Simulation summary

elpasolite cesium sodium gadolinium chloride was studied in HSE06, where its calculated E$_{g}$^dir equals 6.32 eV. Within HSE06, a Fe atom occupying a Mn lattice site (Fe$_{\mathrm{Mn}}$) (site 1 of 3) in rhombohedral intermetallic MnGa (space group R$\bar{3}$m, #166) (1/13 substitution) is found to have a density of electronic states g(E) within roughly 0.4 eV on either side of the Fermi level of 0.407 states/eV per atom, a spin polarization near E$_{F}$ of -46.66 %, a net spin magnetisation per cell of 44.55 Bohr magnetons and a max. atomic spin moment m$_{s}$ of 3.796 Bohr magnetons. Within r2SCAN+rVV10, monoclinic GaLa$_{4}$TeS$_{2}$ (space group P2/m, #10) is found to have a S 3p electron count per atom (filled states) of 4.5 and a band center ε_3p − E$_{F}$ of occupied S states of -4.41 eV. Within r2SCAN+U, Fe2(SeO3)3 (space group P63/m) is found to have a Fe-projected ⟨ω$_{ph}$⟩ of 243 cm⁻¹, a Se-projected ⟨ω$_{ph}$⟩ of 263 cm⁻¹ and an O-projected ⟨ω$_{ph}$⟩ of 427 cm⁻¹. hexagonal Tm(0001) on 4H SiC(0001)B, fit 2 was studied in r2SCAN+rVV10 with HSE06 band edges (remark: this method failed a lab check: a barrier's change between two metals on one substrate; 4f levels left out), where its n-type barrier height equals 1.50 eV and its p-type barrier height equals 1.64 eV. hexagonal lutetium oxyselenide (space group P6$_{3}$/mmc, #194) was studied in r2SCAN, where its E_above_hull equals 0.0 meV atom⁻¹, its atomisation energy per atom equals 6.73 eV per atom and its calculated density equals 9.44 g/cc. Within r2SCAN, rhombohedral intermetallic Sc$_{4}$Co$_{2}$NiIr (space group R$\bar{3}$m, #166) is found to have a CIE 1976 lightness of 72, a CIELAB a* of 5, a CIELAB b* of -1 and a CIELAB chroma C* of 5. Within r2SCAN with HSE06 band edges, ordered inverse spinel magnesium gallate (space group P4$_{1}$22, #91) is found to have a p-type pinning level above the valence band edge of 2.03 eV and an E$_{C}$ − E$_{F}$ at the n-type dopability limit of 0.23 eV. Within r2SCAN+rVV10, triclinic As$_{2}$Te$_{3}$O$_{11}$ (space group P$\bar{1}$, #2) is found to have a heat of formation of -1.20 eV per atom. trigonal intermetallic Ni$_{3}$CuGa$_{2}$ (space group P$\bar{3}$m1, #164) was studied in r2SCAN, where its main component V$_{zz}$ of the EFG tensor at Cu equals -0.22 ×10²¹ V/m², its η of the EFG at Cu equals 0.00, its Cu quadrupolar coupling constant C$_{Q}$ (absolute value) equals 1.17 MHz and its Cu NQR frequency ν$_{NQR}$ (highest line) equals 0.587 MHz. Within r2SCAN, Hf3NiIr2ZnAl2 (space group Amm2) is found to have a B$_{0}$ of 171 GPa. cubic V$_{3}$Sn(100) on SiO$_{2}$(001) (P4$_{1}$2$_{1}$2) was studied in r2SCAN+rVV10 with HSE06 band edges (remark: this method failed a lab check: a barrier's change between two metals on one substrate), where its n-type barrier height equals 2.74 eV and its p-type barrier height equals 4.82 eV.